Ca2Sb in I4/mmm
functional: r²SCAN+rVV10
net magnetic moment μ: 0.00 μ_B/atom

rhombohedral CaSnTe₂ in R3̄m
functional: r2SCAN
net magnetic moment μ: 0.00 μ_B/atom

Mo2N in I41/amd
functional: r2SCAN
net magnetic moment μ: 0.00 μ_B/atom

trigonal Mg₇TiNbO₆N₃ in P3m1
functional: r2SCAN
net magnetic moment μ: 0.00 μ_B/atom

cubic Ru₂FeAl in Fm3̄m, spins parallel
functional: LDA
net magnetic moment μ: 0.70 μ_B/atom

orthorhombic Fe₂YO in Imma, -1.5% uniaxial strain along [010]
functional: PBEsol
net magnetic moment μ: 0.15 μ_B/atom

orthorhombic Ta₃Re in Immm
functional: r2SCAN
net magnetic moment μ: 0.00 μ_B/atom

monoclinic cesium tetratitanate in C2/m
functional: HSE06
net magnetic moment μ: 0.00 μ_B/atom

orthorhombic BaCu(CO₃)F₂ in Pbcm
functional: r2SCAN
net magnetic moment μ: 0.12 μ_B/atom

orthorhombic NbMoTi₂O₈ in C222
functional: HSE06
net magnetic moment μ: 0.25 μ_B/atom

zinc metagermanate ilmenite
functional: r²SCANh
net magnetic moment μ: 0.00 μ_B/atom

monoclinic CsBiCuCl₆ in C2
functional: r²SCAN+rVV10
net magnetic moment μ: 0.11 μ_B/atom